Computed values

We ran r²SCAN+rVV10 on ordered SnSe<sub>0.5</sub>S<sub>1.5</sub> (P-1, no. 2) and found that its energy above hull is 8 meV/atom, its cohesive energy is 3.64 eV/atom, its density is 4.71 g/cm³ and its formation energy with spin-orbit coupling is -0.489 eV/atom.
When N2 (solid) at ambient pressure is measured, the refractive index is 1.22 (at 488 nm, 60 K). We ran HSE06+BSE on N (P6<sub>3</sub>/mmc, no. 194) (1 GPa) and found that its binding energy of the lowest direct exciton is 5.497 eV, its energy of the lowest bright exciton is 7.327 eV and its refractive index at 589 nm with excitons is 1.436.
When CoTaNb (Imma, no. 74) (constrained to the NbTaV lattice) is calculated with HSE06 hybrid DFT, the lowest optical phonon at the zone centre (negative if imaginary) is 61.94 cm⁻¹.
When Ni8Si2As (C2/m) is calculated with r2SCAN meta-GGA, the electrons per atom (filled shells, Ni 3d) is 8.9, the band centre from the Fermi level (filled shells, Ni 3d) is -2.04 eV, the electrons per atom (filled shells, Si 3p) is 3.1, the band centre from the Fermi level (filled shells, Si 3p) is -4.85 eV, the electrons per atom (filled shells, As 4s) is 1.6 and the band centre from the Fermi level (filled shells, As 4s) is -12.86 eV.
We ran rSCAN on MgTaSb (P4/nmm) (on the lattice of MgHfSb) and found that its density of states within about 0.2 eV of the Fermi level is 0.678 states/eV per atom.
We ran r2SCAN meta-GGA on Mg<sub>2</sub>BiNa<sub>3</sub>O<sub>6</sub> (C2/m, no. 12) and found that its elastic constant (C46) is -0.9 GPa.
When hole transport in PdTa<sub>2</sub>Se<sub>6</sub> (C2/m, no. 12) is calculated with r²SCAN + SOC (remark: The undoped crystal's own electrons and holes change the coefficient by 10 μV/K or more up to 10²⁰ per cm³ at 300 K, up to 10²⁰ at 600 K and up to 10²¹ at 900 K, and the second set's often at heavier doping and lower temperature too. Those values, of which some even have their sign reversed, hang on the overlap, and on giving electrons and holes the same relaxation time. r2SCAN can close a real gap), the Seebeck coefficient at 300 K (doping 1e+18 per cm³) is -15 μV/K, the Seebeck coefficient at 300 K (doping 1e+19 per cm³) is -15 μV/K, the Seebeck coefficient at 300 K (doping 1e+20 per cm³) is -14 μV/K and the Seebeck coefficient at 300 K (doping 1e+21 per cm³) is 3 μV/K.
When BaZnClF3 (Cmc21) is calculated with r2SCAN meta-GGA, the shear modulus is 22 GPa and the Young's modulus is 59 GPa.
We ran r²SCAN shifted to the HSE06 gap on RhGdO<sub>3</sub> (Pnma, no. 62) and found that its refractive index at long wavelengths is 2.64, its electronic permittivity is 6.96, its refractive index at 589 nm is 2.87, its birefringence at long wavelengths is 0.129, its birefringence at 589 nm is 0.188 and its onset of direct absorption at 1 per μm is 2.72 eV.
We ran HSE06 + SOC on SnCdAg<sub>2</sub>Se<sub>3</sub>S (Cm, no. 8) and found that its undoped Seebeck coefficient (best conducting, 600 K) is -274 μV/K, its undoped Seebeck coefficient (best conducting, 900 K) is -197 μV/K, its undoped Seebeck coefficient (second, 600 K) is -518 μV/K, its undoped Seebeck coefficient (second, 900 K) is -403 μV/K, its undoped Seebeck coefficient (third, 600 K) is -631 μV/K and its undoped Seebeck coefficient (third, 900 K) is -352 μV/K.
We ran DFT (PBEsol) on BeCd<sub>2</sub>MgSe<sub>4</sub> (Pm, no. 6) (remark: doubtful) and found that its mean electronic relative permittivity is 6.434 and its long-wavelength refractive index (mean over directions) is 2.537.
When LaGeS<sub>3</sub> (P2<sub>1</sub>/c, no. 14) is calculated with r2SCAN meta-GGA, the mean electron mass is 1.40 electron masses.
When MoWScO<sub>6</sub> (P-31c, no. 163) is calculated with r²SCAN+U, the electron mass (in the ab plane) is 1.4 m_e and the electron mass (along c) is 1.5 m_e.
We ran HSE06 hybrid DFT on CeUN2H (P4/nmm) and found that its computed band gap is 0.00 eV.
When NO<sub>2</sub> (C222<sub>1</sub>, no. 20) is calculated with rev-vdW-DF2, the net moment is 0.00 μB per atom.
When 2H β-GaSe (evaluated at temperature T = 300 K) is calculated with r²SCAN+rVV10, the median speed (heat carriers along the worst direction) is 1.0 km/s and the median lifetime (heat carriers along the worst direction) is 82 ps.